DFT (PBEsol) run on SrCa3Pd (space group P4/mmm), wavelength: 633, thickness: 10 finished: mean absorption cross section per unit volume of a small sphere in water at wavelengths from 700 to 1350 nm = 5.9 μm² per μm³, mean interband contribution to Im ε between 800 and 2500 nm = 31.9